According to r2SCAN+rVV10, C11H10ClNO3 (space group P21) has an energy above the hull (EAH) of 239 meV/atom, a cohesive energy of the solid of 5.02 eV atom⁻¹ and a ρ of 1.57 g/cm^3.

At the r²SCAN level, orthorhombic Ca₂Cu₅Au₅ (space group Pmmm, orthorhombic) shows a mean ε2 over 800–2500 nm (interband only, no Drude term) of 23.

At the HSE06 level, a defect pair of a Ni interstitial defect and substitutional Sn in diamond cubic silicon shows a binding energy Eb (Fermi level at the valence band maximum, energy released on pairing) of 0.02 eV.

According to r2SCAN+rVV10, trigonal Gd₂SnI₂ (space group P3̄m1, trigonal) has an electron effective mass in the ab plane of 0.23 m₀ and a me* along c of 1.1 m₀.

At the r2SCAN with spin–orbit coupling level, p-type conduction in triclinic C₆H₄AgN₅ (space group P1̄, triclinic) (remark: The holes are so heavy that they may hop rather than move in bands, which the calculation assumes) shows a maximum power factor per unit relaxation time (PF/τ) at 300 K of 9.2 ×10¹⁰ W/(m K² s), a maximum power factor per unit relaxation time (PF/τ) at 600 K of 9.7 ×10¹⁰ W/(m K² s) and a maximum power factor per unit relaxation time (PF/τ) at 900 K of 7.9 ×10¹⁰ W/(m K² s).

At the PBEsol level, the (11-20) surface of HgZnSeTe (space group P3m1) (8.6 Å film) shows a surface energy σ of 0.15 J/m2.

At the r2SCAN with spin–orbit coupling level, electrons in AlRhO3 (space group P63/mmc) shows a Seebeck coefficient (1e+18 cm⁻³ doping, 300 K) of -690 μV/K, a Seebeck coefficient (1e+19 cm⁻³ doping, 300 K) of -492 μV/K, a Seebeck coefficient (1e+20 cm⁻³ doping, 300 K) of -297 μV/K and a Seebeck coefficient (1e+21 cm⁻³ doping, 300 K) of -125 μV/K.

At the PBEsol+DMFT level, rhombohedral La₂Ru₃Pt (space group R3̄m, rhombohedral) shows a largest long-lived d-shell local moment in the paramagnetic state of 0.170 Bohr magnetons, a maximum short-time (τ = 0) d-shell moment of 1.562 Bohr magnetons and a quasiparticle mass enhancement of 1.223.

At the HSE06 level, a Sn-on-Ba antisite defect in pabstite (BaSnSi₃O₉) shows a trap level Et − Ev (0/-1) of 5.14 eV and a trap depth Ec − Et (0/-1) of 0.66 eV.

At the HSE06 level, F on O's site next to N on O's site in MgO (space group Fm-3m) (remark: F_O–N_O(+4) may not be converged) shows a μ_spin(q = +4) of 0 Bohr magnetons.

At the r2SCAN with spin–orbit coupling level, electrons in SrCaZnBi2 (space group Cmc21) (remark: The undoped crystal's own electrons and holes change the coefficient by 10 μV/K or more up to 10¹⁹ per cm³ at 300 K, up to 10²⁰ at 600 K and up to 10²⁰ at 900 K, and the second set's often at heavier doping and lower temperature too. Those values hang on the overlap, and on giving electrons and holes the same relaxation time. r2SCAN can close a real gap. HSE06 gives these bands no gap) shows a maximum power factor per unit relaxation time (PF/τ) at 300 K of 3.1 ×10¹⁰ W/(m K² s), a maximum power factor per unit relaxation time (PF/τ) at 600 K of 10 ×10¹⁰ W/(m K² s) and a maximum power factor per unit relaxation time (PF/τ) at 900 K of 18 ×10¹⁰ W/(m K² s).

At the r²SCAN level, trigonal Fe₉Pd₃N₂ (space group P3̄m1, trigonal) shows a ρ of 8.54 g/cm^3, a formation energy ΔEcp relative to the most competing phases of 40 meV/atom, a cohesive energy of the solid of 4.65 eV atom⁻¹ and a N(EF) of 0.53 per eV per atom.

According to r2SCAN+rVV10, Cs2BeCrS4 (space group Fddd) (at 300 K) has a third- to second-order force ratio F3/F2 in percent at classical thermal displacements of 20, a percentage share of four-phonon interactions in the scattering of heat-conducting phonons of 15 and a coherence contribution to lattice thermal conductivity in percent of 9.

At the r2SCAN with HSE06 band edges level, Sc₅Si₃ on top of Si (001), with segregated Mg (remark: this method failed its lab check) shows an n-type Schottky barrier height of 0.20 eV and a p-type Schottky barrier height of 0.92 eV.

According to r2SCAN+U, Fe12O13 (space group P1) has an elastic tensor component C44 of 66.9 GPa, an elastic tensor component C55 of 63.0 GPa, an elastic tensor component C66 of 66.9 GPa, an elastic tensor component C14 of 7.4 GPa, an elastic tensor component C15 of 8.2 GPa and an elastic tensor component C16 of 10.2 GPa.

According to r²SCAN, monoclinic Li₂HfSe₃ (space group C2/m, monoclinic) has a calculated minimum vertical band gap in the presence of SOC of 1.69 eV.